Calculated properties

1. cobalt osmium fluoride CoOsF6 in R-3, rhombohedral: vdW-DF2 (remark: other calculations of this phase find no net moment) net magnetic moment 3.40 μB per formula unit
2. hafnium niobium nickel silicide HfNbNi2Si4 in P4mm, tetragonal: HSE03 (remark: doubtful) magnetic moment 1.50 μB per formula unit
3. indium sulfide In4S5 in Pm, monoclinic: HSE06 net magnetisation 0.00 μB per formula unit
4. FeCoO2 in P4/mmm: revPBE (remark: not the ground state) net moment 7.00 μB/formula unit
5. C7H13FeNO9 in P-1, triclinic: r2SCAN+U+rVV10 total spin moment per formula unit 0.00 μB
6. barium gadolinium indium selenide Ba2GdInSe5 in Cmc21, orthorhombic: RPBE (remark: in its own antiferromagnetic order) total spin moment 0.00 μB/formula unit
7. rhombohedral TiF3: BLYP magnetic moment 1.0 μB per formula unit
8. Zr3Mn8Zn in Cm: PBE net magnetic moment 0.00 μB/formula unit
9. ZrMnGe in P63mc: r2SCAN magnetic moment per formula unit 3.3 μB
10. calcium iron molybdenum oxide Ca2FeMoO6 in P4/mmm, tetragonal: HSE06 (remark: doubtful; another spin order may be lower) total magnetic moment per formula unit 4.00 μB
11. TaNbCCl2 in P3m1: r2SCAN+rVV10 total magnetic moment 0.00 μB per formula unit
12. BaAuP in P63/mmc: HSEsol total magnetic moment per formula unit 0.00 μB
13. TiTa6Mo5 intermetallic in P4/mmm, tetragonal: r2SCAN+rVV10 total magnetic moment per formula unit 0.00 μB
14. rubidium copper aluminum nitride RbCuAlN2 in P-4m2, tetragonal: PW91 (remark: doubtful: the run may have ended in a false, metastable or unconverged electronic or spin state) total spin moment 0.00 μB per formula unit
15. BiFe2AlO6 in P4/mmm: PBEsol (remark: another spin order may be lower) net magnetic moment 5.26 μB/formula unit
16. FeBa2IO6 in Cm, monoclinic: r2SCAN net moment per formula unit 0.00 μB